Calculated properties

SrScAg₂Ga₂ (P3̄m1, #164), uniaxial strain ∥ [0001]: +1.5%; optB86b-vdW; density of states within about 0.2 eV of the Fermi energy: 0.547 states/eV per atom; E_strain: 1.049 meV atom⁻¹; uniaxial stress (+ tensile, − compressive): 1.204 GPa
BaInSn₆ (Amm2, #38), Mössbauer hyperfine parameters of 119Sn; r2SCAN; average isomer shift relative to CaSnO₃ or SnO₂: 2.58 mm/s
Ag₂ZnZr₂F₁₄ (C2/m, #12); r2SCAN; 4d-projected electron count per Ag site in the occupied bands: 9.3; normalized first moment of the occupied Ag 4d projected density of states about the VBM: -2.05 eV; 3d-projected electron count per Zn site in the occupied bands: 10; normalized first moment of the occupied Zn 3d projected density of states about the VBM: -3.11 eV; 4d-projected electron count per Zr site in the occupied bands: 1.5; normalized first moment of the occupied Zr 4d projected density of states about the VBM: -4.24 eV
Ti₂Pt₂InSb (I4̄2d, #122); r2SCAN (remark: signs depend on the cell's orientation); r41: 1.25 pm/V; r63: 1.23 pm/V